First-principles data

Ni$_{2}$SrGeAs in No. 107 by DFT (r2SCAN) => energy above hull (E$_{hull}$) 38 meV per atom, cohesive energy E$_{c}$ 4.21 eV/atom, DOS at the Fermi level 0.62 per eV per atom, bare Sommerfeld coefficient 7.35 mJ/(mol K²), volumetric mass density 6.61 g cm⁻³
Cd$_{4}$CsP$_{3}$ in No. 123 by r2SCAN+rVV10 => heat capacity at constant volume (50 K) 92.0 J/(mol K), heat capacity at constant volume (100 K) 144.0 J/(mol K), heat capacity at constant volume (200 K) 180.0 J/(mol K), heat capacity at constant volume (298 K) 190.4 J/(mol K), heat capacity at constant volume (600 K) 196.8 J/(mol K), heat capacity at constant volume (1000 K) 198.4 J/(mol K)
In$_{2}$Pd$_{2}$Ba in No. 129 by DFT (r2SCAN) => energy above hull (E$_{hull}$) 18 meV per atom, cohesive energy E$_{c}$ 3.69 eV/atom, DOS at the Fermi level 0.54 per eV per atom, bare Sommerfeld coefficient 6.30 mJ/(mol K²), volumetric mass density 7.78 g cm⁻³
Ti$_{8}$Ge$_{2}$C$_{3}$N$_{3}$ in No. 164 by DFT (r2SCAN) => energy above hull (E$_{hull}$) 21 meV per atom, cohesive energy E$_{c}$ 6.44 eV/atom, DOS at the Fermi level 0.31 per eV per atom, bare Sommerfeld coefficient 11.8 mJ/(mol K²), volumetric mass density 5.52 g cm⁻³
CoSi in No. 14, double counting: fixed, bands: pbesol, kelvin: 600 by PBEsol+DMFT at 600 K with a fixed double counting => percentage of magnetic-ion-derived states at the poorer edge of the DMFT gap E$_{g}$, reported as 0 if E$_{g}$ is zero or set by a wide band 0.00 %, electronic heat capacity coefficient by DMFT 1.2 mJ/(mol K²) [experiment: CoSi (P213): Sommerfeld coefficient 1.3 mJ/(mol K²)]
one-dimensional long-period superstructure PdCu3 in P4/mmm by DFT (r2SCAN) => energy above hull (E$_{hull}$) 0.0 meV per atom, cohesive energy E$_{c}$ 4.05 eV/atom, DOS at the Fermi level 0.26 per eV per atom, bare Sommerfeld coefficient 2.44 mJ/(mol K²), volumetric mass density 9.96 g cm⁻³ [experiment: PdCu3 (Fm-3m): Sommerfeld coefficient 3.08 mJ/(mol K²) (disordered)]
Au$_{5}$Pd$_{5}$Ba$_{2}$ in No. 47 by DFT (r2SCAN) => energy above hull (E$_{hull}$) 0.0 meV per atom, cohesive energy E$_{c}$ 4.03 eV/atom, DOS at the Fermi level 0.23 per eV per atom, bare Sommerfeld coefficient 6.6 mJ/(mol K²), volumetric mass density 11.93 g cm⁻³, E$_{form}$ (SOC) -0.553 eV/atom
CoNiCuS4 in Imma, #74 by DFT (r2SCAN) => energy above hull (E$_{hull}$) 0.0 meV per atom, cohesive energy E$_{c}$ 4.07 eV/atom, DOS at the Fermi level 0.31 per eV per atom, bare Sommerfeld coefficient 5.11 mJ/(mol K²), volumetric mass density 4.83 g cm⁻³
SrZrPd2 in P4/mmm by PBEsol+DMFT => electronic specific-heat coefficient γ 5.840 mJ/(mol K²)
V2Ga in I4/mmm by DFT (r2SCAN) => minimum optical phonon frequency ω$_{min}$ at the Γ point (imaginary modes negative) 214.0 cm-1, average linear thermal expansion coefficient at 300 K 7.929 ×10⁻⁶ K⁻¹, mode-averaged Grüneisen parameter at T = 300 K 1.445, heat capacity C$_{p}$ at 300 K 70.53 J/(mol K), S at 298.15 K 80.61 J/(mol K)
NbCoRh in Ima2 by DFT (r2SCAN) => energy above hull (E$_{hull}$) 60 meV per atom, cohesive energy E$_{c}$ 5.79 eV/atom, DOS at the Fermi level 0.59 per eV per atom, bare Sommerfeld coefficient 4.17 mJ/(mol K²), volumetric mass density 10.01 g cm⁻³
ordered CoNiSn$_{0.5}$Si$_{0.5}$ in No. 26 by PBEsol+DMFT => electronic specific-heat coefficient γ 9.498 mJ/(mol K²)